Calculated properties

## rhombohedral Bi<sub>3</sub>La<sub>8</sub>Te<sub>4</sub>Se (R-3m, No. 166)
r²SCAN+rVV10 results
B<sub>0</sub>: 59 GPa

## orthorhombic intermetallic TiCu<sub>2</sub>Ga<sub>3</sub> (Cmmm, No. 65)
r²SCAN results
B<sub>0</sub>: 125 GPa

## trigonal ZnVF<sub>6</sub> (zinc vanadium fluoride) (P312, No. 149)
MACE-MPA-0 (machine-learned potential) results
B<sub>0</sub>: 51 GPa

## PdNiSn (P42/mmc)
PET-OMat-S (machine-learned potential) results
B<sub>0</sub>: 116 GPa

## monoclinic intermetallic La<sub>3</sub>Cu<sub>2</sub>Ag<sub>2</sub> (C2/m, No. 12)
r²SCAN results
B<sub>0</sub>: 57 GPa

## tetragonal intermetallic CuAgIn<sub>4</sub> (I4/mcm, No. 140)
r²SCAN results
B<sub>0</sub>: 67 GPa

## orthorhombic MgZn<sub>2</sub>O<sub>3</sub> (magnesium zinc oxide) (Imm2, No. 44)
r²SCAN results
B<sub>0</sub>: 141 GPa

## orthorhombic ClO<sub>2</sub>F (P2<sub>1</sub>2<sub>1</sub>2<sub>1</sub>, No. 19)
r²SCAN results
B<sub>0</sub>: 7 GPa

## α-CuAgPO<sub>4</sub>
r²SCAN results
B<sub>0</sub>: 84 GPa

## Li2Au2SeS (Amm2), 1 + 1 superlattice
PET-OMAD-S (machine-learned potential) results
B<sub>0</sub>: 27 GPa

## hexagonal Zr<sub>4</sub>AuHgC<sub>2</sub> (zirconium gold mercury carbide) (P-6m2, No. 187)
PET-OMAD-S (machine-learned potential) results
B<sub>0</sub>: 125 GPa

## monoclinic intermetallic Ag<sub>3</sub>In<sub>8</sub>Ga (C2, No. 5)
r²SCAN results
B<sub>0</sub>: 56 GPa

## Hf2SnC MAX phase (P63/mmc)
BEEF-vdW results
B<sub>0</sub>: 139 GPa
experiment: bulk modulus = 169 GPa (MAX phase)

## Bi4Ir6O19 (I23)
r²SCAN results
B<sub>0</sub>: 120 GPa

## orthorhombic intermetallic MnCd<sub>2</sub> (Immm, No. 71)
r²SCAN results
B<sub>0</sub>: 67 GPa

## tetragonal Ru<sub>2</sub>La<sub>3</sub>P<sub>2</sub>O<sub>4</sub> (I4/mmm, No. 139)
r²SCAN results
B<sub>0</sub>: 80 GPa